Computed values

Task: estimate the DFT-r2SCAN result for Heusler Ni2FeSi (Fm-3m).
Answer: volume of the unit cell (16 atoms) 176.5 Å³

Task: estimate the DFT-r2SCAN result for Ca4Al2Sb2Se3 (R-3m).
Answer: volume of the unit cell (hexagonal axes, Z = 3) 898.3 Å³